Simulation summary

Si: silicon with 1 Al and 1 F added, in charge state +1, structure dab14f by PBEsol → energy from the start 0.00 eV